Computed values

When AlCu₂Si₂ (P4/nmm, #129) is calculated with time-dependent r2SCAN, the position of the main maximum of −Im(1/ε) in TD-DFT is 17.7 eV. We ran time-dependent r2SCAN on Cu₄Pr₃Si₄ (Immm, #71) and found that its position of the main maximum of −Im(1/ε) in TD-DFT is 15.6 eV.